{"formula": "Sr4HfTi3O12", "sg": "Cmmm", "xc": "hybrid DFT (HSE06)", "unit cell volume [Å³]": 495.2, "number of formula units Z": 2}